BaAgAuSiTe4 (C2) was studied in HSE06, where its theoretical band gap equals 0.4 eV. Ag2HgGeSOTe2 (P1) was studied in HSE06, where its theoretical band gap equals 0.3 eV.